Task: estimate the r²SCAN with HSE06 band edges result for substitutional carbon on the oxygen site in K6Si2O7 (P21/c, monoclinic) (2a site at (0, 0, 0)).
Answer: transition level ε(+2/+1) measured down from the CBM 4.67 eV, transition level ε(+1/0) measured from the VBM 1.61 eV, donor ionization energy (+1/0) 3.65 eV, acceptor ionization energy (0/−1) 3.63 eV and transition level ε(0/−1) measured down from the CBM 1.62 eV

Task: estimate the r²SCAN result for strontium platinum arsenide (SrPt2As2) (P21/c, monoclinic).
Answer: rigidity modulus 32.1 GPa, modulus of elasticity 87.4 GPa, Poisson's ratio 0.36, theoretical density 10.4 g/cm³, bulk modulus B 104 GPa and universal elastic anisotropy (A_U) 0.24

Q: What does strained cells' stresses (r²SCAN+rVV10) give for NbI2Cl2 (Immm, orthorhombic) (temperature: 900, bands: hse06, carriers: holes, doping: 19)?
A: The P-wave modulus M as provided to AMSET is 35 GPa.

Q: What does PBEsol give for sodium lithium beryllium arsenide (NaLiBe2As2) (P-3m1, trigonal)?
A: The lowest zone-centre optic mode frequency (negative when imaginary) is 74.32 cm-1.

Task: estimate the r²SCAN result for the V-Pd-Pt compound V2PdPt (Cmmm, orthorhombic).
Answer: elastic stiffness constant C44 135 GPa, elastic stiffness constant C55 42.1 GPa and elastic stiffness constant C66 135 GPa

Task: estimate the PBEsol result for Cs2HOCl (P21/m, monoclinic).
Answer: lowest zone-centre optic mode frequency (negative when imaginary) 26.02 cm-1, one-third of the trace of the high-frequency dielectric tensor 2.692 and isotropically averaged refractive index n(λ → ∞) 1.641

Q: What does HSE06+SOC give for electrons in La11Y5O24 (C2)?
A: The 600 K Seebeck coefficient when doped to 1e+18 carriers per cubic centimeter is -519 μV/K, the 600 K Seebeck coefficient when doped to 1e+19 carriers per cubic centimeter is -323 μV/K, the 600 K Seebeck coefficient when doped to 1e+20 carriers per cubic centimeter is -144 μV/K and the 600 K Seebeck coefficient when doped to 1e+21 carriers per cubic centimeter is -28 μV/K.

Task: estimate the r²SCAN result for BeP2O6 (P21/c) (at 300 K).
Answer: lattice thermal conductivity along the a axis 3.3 W/(m K), b-direction phonon thermal conductivity k_ph 3.5 W/(m K) and LTC along the c-axis 4.9 W/(m K)